Simulation summary

formula  symmetry  functional  remark  total spin moment [μB per formula unit]
monoclinic Mn₂MoSeTe₅  Cm  vdW-DF-cx  doubtful; another spin order may be lower  4.07
trigonal U₂PN₂  P3̄m1  OFR2  -  2.99
tetragonal Pb₄AlRuTa₂O₁₂  I4/mmm  GGA-PBEsol  another spin order may be lower  0.99
spinel LiFeCr₄O₈  -  r2SCAN+U  the magnetic order is undecided  1.00